Compound	Symmetry	Case	Method	Surface ionization energy [eV]
LiMg4Ru2H13(10-10) surface	No. 194	half a layer of Mg4H6 termination above 4 H, from the bulk band edges	r2SCAN	5.32
LiNb3O8(101) surface	No. 14	4 O termination above 4 O and LiNb3, from the bulk band edges	r2SCAN	8.80
C3H4KN3OS3(101) surface	No. 2	NS3 termination above C3H3N, from the bulk band edges	HSE06	6.33
NaC(010) surface	No. 71	film thickness 10.8 Å	HSE12	6.31